Calculated properties

When Ca4Te2SeS (#10) is calculated with r2SCAN with spin–orbit coupling, the thermopower of the undoped material at 900 K assuming DOS-proportional scattering is 155 μV K⁻¹.
We ran r2SCAN with spin–orbit coupling on AgMgGaTe3 (#8) (remark: The undoped crystal's own electrons and holes change the coefficient by 10 μV/K or more up to 10¹⁸ per cm³ at 600 K and up to 10¹⁹ at 900 K, and the second set's often at heavier doping and lower temperature too. Those values, of which some even have their sign reversed, hang on the gap, and on giving electrons and holes the same relaxation time. r2SCAN usually makes a gap too narrow. HSE06 gives these bands a gap of 0.97 eV) and found that its thermopower of the undoped material at room temperature assuming DOS-proportional scattering is -824 μV K⁻¹, its thermopower of the undoped material at 600 K assuming DOS-proportional scattering is -406 μV K⁻¹ and its thermopower of the undoped material at 900 K assuming DOS-proportional scattering is -263 μV K⁻¹.
We ran r2SCAN with spin–orbit coupling on Sr2Mg2As3 (#12) (remark: The undoped crystal's own electrons and holes change the coefficient by 10 μV/K or more up to 10¹⁸ per cm³ at 600 K and up to 10¹⁹ at 900 K, and the second set's often at heavier doping and lower temperature too. Those values hang on the gap, and on giving electrons and holes the same relaxation time. r2SCAN usually makes a gap too narrow. HSE06 gives these bands a gap of 1.00 eV) and found that its thermopower of the undoped material at 600 K assuming DOS-proportional scattering is 98 μV K⁻¹ and its thermopower of the undoped material at 900 K assuming DOS-proportional scattering is 121 μV K⁻¹.
We ran r2SCAN with spin–orbit coupling on Rb2TeSe4 (#12) (remark: The undoped crystal's own electrons and holes change the coefficient by 10 μV/K or more up to 10¹⁸ per cm³ at 900 K, and the second set's often at heavier doping and lower temperature too. Those values hang on the gap, and on giving electrons and holes the same relaxation time. r2SCAN usually makes a gap too narrow. HSE06 gives these bands a gap of 1.62 eV) and found that its thermopower of the undoped material at 600 K assuming DOS-proportional scattering is -529 μV K⁻¹ and its thermopower of the undoped material at 900 K assuming DOS-proportional scattering is -465 μV K⁻¹.
When BaMg2P2 (P-3m1) is calculated with HSE06 with spin–orbit coupling, the thermopower of the undoped material at 900 K assuming DOS-proportional scattering is -535 μV K⁻¹.
We ran HSE06 with spin–orbit coupling on CsAuTe (#51) and found that its thermopower of the undoped material at 900 K assuming DOS-proportional scattering is -853 μV K⁻¹.
We ran HSE06 with spin–orbit coupling on Ba3In2O5Te (#123) and found that its thermopower of the undoped material at room temperature assuming DOS-proportional scattering is -694 μV K⁻¹, its thermopower of the undoped material at 600 K assuming DOS-proportional scattering is -375 μV K⁻¹ and its thermopower of the undoped material at 900 K assuming DOS-proportional scattering is -270 μV K⁻¹.
We ran r2SCAN with spin–orbit coupling on La2Te2S (#36) and found that its thermopower of the undoped material at 900 K assuming DOS-proportional scattering is -743 μV K⁻¹.
We ran HSE06 with spin–orbit coupling on In3AlAs4 (#215) and found that its thermopower of the undoped material at 600 K assuming DOS-proportional scattering is -752 μV K⁻¹ and its thermopower of the undoped material at 900 K assuming DOS-proportional scattering is -488 μV K⁻¹.
We ran r2SCAN with spin–orbit coupling on Sr2MgBiSb (Cmc21) (remark: The undoped crystal's own electrons and holes change the coefficient by 10 μV/K or more up to 10¹⁸ per cm³ at 900 K, and the second set's often at heavier doping and lower temperature too. Those values hang on the gap, and on giving electrons and holes the same relaxation time. r2SCAN usually makes a gap too narrow. HSE06 gives these bands a gap of 0.88 eV) and found that its thermopower of the undoped material at 600 K assuming DOS-proportional scattering is -480 μV K⁻¹ and its thermopower of the undoped material at 900 K assuming DOS-proportional scattering is -345 μV K⁻¹.
We ran HSE06 with spin–orbit coupling on Ba2GaSbO (P21/m) and found that its thermopower of the undoped material at room temperature assuming DOS-proportional scattering is -809 μV K⁻¹, its thermopower of the undoped material at 600 K assuming DOS-proportional scattering is -420 μV K⁻¹ and its thermopower of the undoped material at 900 K assuming DOS-proportional scattering is -286 μV K⁻¹.
We ran r2SCAN with spin–orbit coupling on Tl2Se3 (#15) (remark: The undoped crystal's own electrons and holes change the coefficient by 10 μV/K or more up to 10¹⁸ per cm³ at 600 K and up to 10¹⁹ at 900 K, and the second set's often at heavier doping and lower temperature too. Those values, of which some even have their sign reversed, hang on the gap, and on giving electrons and holes the same relaxation time. r2SCAN usually makes a gap too narrow. HSE06 gives these bands a gap of 0.97 eV) and found that its thermopower of the undoped material at 600 K assuming DOS-proportional scattering is -611 μV K⁻¹ and its thermopower of the undoped material at 900 K assuming DOS-proportional scattering is -415 μV K⁻¹.
We ran r2SCAN with spin–orbit coupling on BaSn2S3 (P21/m) and found that its thermopower of the undoped material at 900 K assuming DOS-proportional scattering is 69 μV K⁻¹.
When Bi2InS4F (#12) is calculated with r2SCAN with spin–orbit coupling, the thermopower of the undoped material at 900 K assuming DOS-proportional scattering is -747 μV K⁻¹.
We ran r2SCAN with spin–orbit coupling on Hf2Ni2GaSb (#122) (remark: The undoped crystal's own electrons and holes change the coefficient by 10 μV/K or more up to 10¹⁹ per cm³ at 600 K and up to 10²⁰ at 900 K, and the second set's often at heavier doping and lower temperature too. Those values, of which some even have their sign reversed, hang on the gap, and on giving electrons and holes the same relaxation time. HSE06 gives these bands a gap of 0.50 eV) and found that its thermopower of the undoped material at room temperature assuming DOS-proportional scattering is -415 μV K⁻¹, its thermopower of the undoped material at 600 K assuming DOS-proportional scattering is -287 μV K⁻¹ and its thermopower of the undoped material at 900 K assuming DOS-proportional scattering is -244 μV K⁻¹.
When Rb2Te5 (#12) is calculated with r2SCAN with spin–orbit coupling (remark: The undoped crystal's own electrons and holes change the coefficient by 10 μV/K or more up to 10¹⁸ per cm³ at 600 K and up to 10¹⁹ at 900 K, and the second set's often at heavier doping and lower temperature too. Those values, of which some even have their sign reversed, hang on the gap, and on giving electrons and holes the same relaxation time. r2SCAN usually makes a gap too narrow. HSE06 gives these bands a gap of 0.76 eV), the thermopower of the undoped material at room temperature assuming DOS-proportional scattering is 304 μV K⁻¹, the thermopower of the undoped material at 600 K assuming DOS-proportional scattering is 188 μV K⁻¹ and the thermopower of the undoped material at 900 K assuming DOS-proportional scattering is 75 μV K⁻¹.
We ran r2SCAN with spin–orbit coupling on Cu2HgGeSe2S2 (Fmm2) (remark: The undoped crystal's own electrons and holes change the coefficient by 10 μV/K or more up to 10¹⁸ per cm³ at 300 K, up to 10¹⁹ at 600 K and up to 10²⁰ at 900 K, and the second set's often at heavier doping and lower temperature too. Those values, of which some even have their sign reversed, hang on the gap, and on giving electrons and holes the same relaxation time. r2SCAN usually makes a gap too narrow. HSE06 gives these bands a gap of 0.81 eV) and found that its thermopower of the undoped material at room temperature assuming DOS-proportional scattering is -304 μV K⁻¹, its thermopower of the undoped material at 600 K assuming DOS-proportional scattering is -141 μV K⁻¹ and its thermopower of the undoped material at 900 K assuming DOS-proportional scattering is -93 μV K⁻¹.
When BaAgAuGeSe4 (#5) is calculated with r2SCAN with spin–orbit coupling (remark: The undoped crystal's own electrons and holes change the coefficient by 10 μV/K or more up to 10¹⁸ per cm³ at 600 K and up to 10¹⁹ at 900 K, and the second set's often at heavier doping and lower temperature too. Those values hang on the gap, and on giving electrons and holes the same relaxation time. r2SCAN usually makes a gap too narrow. HSE06 gives these bands a gap of 0.81 eV), the thermopower of the undoped material at room temperature assuming DOS-proportional scattering is 204 μV K⁻¹, the thermopower of the undoped material at 600 K assuming DOS-proportional scattering is 122 μV K⁻¹ and the thermopower of the undoped material at 900 K assuming DOS-proportional scattering is 114 μV K⁻¹.
We ran HSE06 with spin–orbit coupling on CuPt2S4 (#10) and found that its thermopower of the undoped material at 600 K assuming DOS-proportional scattering is -658 μV K⁻¹ and its thermopower of the undoped material at 900 K assuming DOS-proportional scattering is -391 μV K⁻¹.
We ran r2SCAN with spin–orbit coupling on Bi5CuS8 (C2) (remark: The undoped crystal's own electrons and holes change the coefficient by 10 μV/K or more up to 10²⁰ per cm³ at 300 K, up to 10²⁰ at 600 K and up to 10²¹ at 900 K, and the second set's often at heavier doping and lower temperature too. Those values, of which some even have their sign reversed, hang on the overlap, and on giving electrons and holes the same relaxation time. r2SCAN can close a real gap. HSE06 gives these bands a gap of 0.32 eV) and found that its thermopower of the undoped material at room temperature assuming DOS-proportional scattering is -104 μV K⁻¹, its thermopower of the undoped material at 600 K assuming DOS-proportional scattering is -108 μV K⁻¹ and its thermopower of the undoped material at 900 K assuming DOS-proportional scattering is -98 μV K⁻¹.
We ran HSE06 with spin–orbit coupling on Tl2HgGeTe4 (#121) and found that its thermopower of the undoped material at room temperature assuming DOS-proportional scattering is -439 μV K⁻¹, its thermopower of the undoped material at 600 K assuming DOS-proportional scattering is -236 μV K⁻¹ and its thermopower of the undoped material at 900 K assuming DOS-proportional scattering is -159 μV K⁻¹.
When orthorhombic CuS is calculated with HSE06 with spin–orbit coupling, the thermopower of the undoped material at room temperature assuming DOS-proportional scattering is -1 μV K⁻¹, the thermopower of the undoped material at 600 K assuming DOS-proportional scattering is -2 μV K⁻¹ and the thermopower of the undoped material at 900 K assuming DOS-proportional scattering is -1 μV K⁻¹.
We ran r2SCAN with spin–orbit coupling on Ba3Sc2S6 (#139) and found that its thermopower of the undoped material at 900 K assuming DOS-proportional scattering is 176 μV K⁻¹.
When CdAlSbTe (R3m) is calculated with r2SCAN with spin–orbit coupling, the thermopower of the undoped material at 900 K assuming DOS-proportional scattering is -680 μV K⁻¹.